Computed values

Compound, Space group, Functional, Result
Cs-Au-Tl-In compound Cs8AuTl6In5, #167, r²SCAN+rVV10, "cell volume V (hexagonal axes, Z = 6) 5117 Å³"
titanium oxide (TiO2), #227, PET-MAD-S 1.6 (machine-learned potential), cell volume V 579.8 Å³; number of formula units Z 8
Mo2SSe2Te, #156, r²SCAN+rVV10, cell volume V 126.5 Å³; number of formula units Z 1
iron oxide (Fe38O39), #2, r²SCAN+U, cell volume V 790.8 Å³; number of atoms in the cell 77
tantalum niobium oxide (TaNbO5), #12, SevenNet-l3i5 (machine-learned potential), cell volume V (28 atoms) 400.4 Å³; volume per atom 14.30 Å³
scandium iridium palladium germanide (Sc2IrPd3Ge4), #115, r2SCAN meta-GGA, cell volume V 171.6 Å³; number of atoms in the cell 10
lead mercury zinc sulfide (PbHg2ZnS4), #25, optB88-vdW, cell volume V 215.8 Å³; number of atoms in the cell 8
KDP-type NH6AsO4, -, DFT (PBE), cell volume V (48 atoms) 481.0 Å³
ScPdAg, Cmcm, r2SCAN meta-GGA, cell volume V 211.7 Å³; number of formula units Z 4
SiS2, C2/m, r²SCAN+D3(BJ), cell volume V (Z = 6) 306.2 Å³
BeInAsTe, P3m1, r²SCAN+rVV10, cell volume V 305.9 Å³; number of atoms in the cell 12
bismuth aluminum sulfide (BiAl2S4), #126, r²SCAN+rVV10, cell volume V (Z = 4) 670.9 Å³
magnesium zinc telluride (MgZnTe2), #156, DFT (PBEsol), cell volume V 122.5 Å³; number of formula units Z 1; volume per atom 30.64 Å³
sodium palladium fluoride (NaPdF3), #62, r2SCAN meta-GGA, cell volume V 262.4 Å³; number of atoms in the cell 20
ZnInAlTeSe3, P1, r²SCAN+rVV10, cell volume V 188.1 Å³; number of formula units Z 1
Ag-Al compound Ag5Al3, #12, HISS, cell volume V (16 atoms) 267.3 Å³
Er-Rh-Ga compound Er2Rh3Ga, #166, r2SCAN meta-GGA, cell volume V (hexagonal axes) 312.5 Å³; number of atoms in the cell 18
L12 NiAu3, Pm-3m, OFR2, cell volume V (4 atoms) 62.03 Å³
strontium calcium germanide (SrCa3Ge6), #6, PET-OMat-S (machine-learned potential), cell volume V 290.5 Å³; number of atoms in the cell 10; volume per atom 29.05 Å³
TiIrCdAl, F-43m, r2SCAN meta-GGA, cell volume V 251.8 Å³; number of formula units Z 4
Y-Al compound Y2Al3, #63, HISS, cell volume V (20 atoms) 445.4 Å³
TiW2, I4/mmm, PET-OMAD-S (machine-learned potential), cell volume V 94.00 Å³; number of atoms in the cell 6
NbSnS3Se, #156, DFT-LDA, cell volume V 121.7 Å³; number of formula units Z 1
Ru-Cd compound RuCd2, #140, HISS, cell volume V (12 atoms) 226.7 Å³
Sc-Pd-Ga-Sn compound Sc3Pd2GaSn3, #174, MACE-MPA-0 (machine-learned potential), cell volume V 183.0 Å³; number of atoms in the cell 9
K2TiO3, Cmcm, r2SCAN meta-GGA, cell volume V 379.7 Å³; number of formula units Z 4
cesium hydride (CsH), #160, TPSS, "cell volume V (hexagonal axes, Z = 6) 389.2 Å³"
K2HgSiSe4, #121, r2SCAN meta-GGA, cell volume V (16 atoms) 442.8 Å³
CsRbTl2Hg2S4, P2, DFT (PBEsol), cell volume V (10 atoms) 333.9 Å³; volume per atom 33.39 Å³
Li2SrOsO6, Fm-3m, MACE-MPA-0 (machine-learned potential), cell volume V 619.4 Å³; number of atoms in the cell 40; volume per atom 15.48 Å³
NaLaZr2O6, Pmma, DFT (PBE), cell volume V (Z = 2) 274.7 Å³
zinc indium oxide (Zn5In2O8), #119, SevenNet-0 (machine-learned potential), cell volume V (30 atoms) 423.0 Å³